DFT results

Q: What does r2SCAN meta-GGA give for Sc5Mg2Ni2Cu (P4/mbm)?
A: The states at the Fermi level is 0.63 per eV per atom.

Task: estimate the DFT-LDA result for SnGe4 (R3m).
Answer: calculated band gap 0.00 eV

Task: estimate the r2SCAN, for the best-conducting or the mean polarisation result for ditantalum boride (I4/mcm) (remark: above a zero of ε1 at 2.12 eV that is too damped to count).
Answer: energy of the lowest plasmon for the best-conducting or the mean polarisation 22.75 eV

Task: estimate the DFT-LDA result for Cs2Zn2AsP (C2/m).
Answer: volume 27.7 Å³ per atom